Simulation summary

compound, symmetry, case, method, result
Ti4CN, Imma, start: r²SCAN, G₀W₀@r2SCAN, inelastic lifetime τ of 2 eV electrons in the G0W0 approximation 4.1 fs; electron inelastic mean free path λ at 2 eV in the G0W0 approximation 0.8 nm; hot-hole lifetime at 2 eV (G0W0) 2.8 fs; inelastic scattering length of holes at 2 eV in the G0W0 approximation 0.5 nm; electron inelastic mean free path λ at 5 eV in the G0W0 approximation 0.2 nm
TaTe3, Cmcm, -, G₀W₀@r2SCAN, inelastic lifetime τ of 2 eV electrons in the G0W0 approximation 8.2 fs; electron inelastic mean free path λ at 2 eV in the G0W0 approximation 2.9 nm; electron inelastic mean free path λ at 5 eV in the G0W0 approximation 0.9 nm; hot-hole lifetime at 2 eV (G0W0) 5.5 fs; inelastic scattering length of holes at 2 eV in the G0W0 approximation 1.7 nm
NaY2S3, P63/mmc, start: r²SCAN, G₀W₀@r2SCAN, inelastic lifetime τ of 2 eV electrons in the G0W0 approximation 3.2 fs; electron inelastic mean free path λ at 2 eV in the G0W0 approximation 1.4 nm; electron inelastic mean free path λ at 5 eV in the G0W0 approximation 0.5 nm
Sc3Se2S2, C2/m, -, G₀W₀@r2SCAN, inelastic lifetime τ of 2 eV electrons in the G0W0 approximation 2.1 fs; electron inelastic mean free path λ at 2 eV in the G0W0 approximation 0.3 nm; electron inelastic mean free path λ at 5 eV in the G0W0 approximation 0.83 nm; hot-hole lifetime at 2 eV (G0W0) 20.1 fs; inelastic scattering length of holes at 2 eV in the G0W0 approximation 5.7 nm